Calculations on Ge4SeTe3 (C2/m) with LDA yield a unit-cell volume of 393.5 Å³ and a number of formula units Z of 2.
Calculations on BiLa2 (I4/mmm) with PBEsol yield a unit-cell volume of 392.4 Å³ and a number of formula units Z of 4.
With SevenNet-0 (machine-learned potential), we obtain for WZrO5 (Amm2) a unit-cell volume (14 atoms) of 209.2 Å³.
With PBEsol, we obtain for Ir2TaSc (Cmmm) a unit-cell volume (Z = 2) of 127.8 Å³.
Calculations on MoFeP (Pnma) with r2SCAN yield a unit-cell volume of 143.3 Å³ and a number of formula units Z of 4.
Calculations on Sr2SSe (R3m) with r2SCAN yield a unit-cell volume (hexagonal axes) of 353.6 Å³, a number of formula units Z of 3 and a volume per atom of 29.47 Å³.
Calculations on K2PbCl4 (C2/m) with r2SCAN yield a unit-cell volume of 438.4 Å³ and a number of formula units Z of 2.
With LDA, we obtain for AlGa3Sb4 (Amm2) a unit-cell volume of 446.9 Å³ and a number of formula units Z of 2.
Calculations on TbCsS2 (R-3m) with PBEsol yield a unit-cell volume (hexagonal axes, 12 atoms) of 338.4 Å³ and a volume per atom of 28.20 Å³.
Calculations on Sn2GeSi (P-4m2) with r2SCAN yield a unit-cell volume of 111.8 Å³, a number of formula units Z of 1 and a volume per atom of 27.94 Å³.
With r2SCAN, we obtain for IrCo3Fe (C2/m) a unit-cell volume of 239.6 Å³ and a number of atoms in the cell of 20.
With PBE+D3(BJ), we obtain for Li2ClBr (P4/mmm) a unit-cell volume (4 atoms) of 71.24 Å³.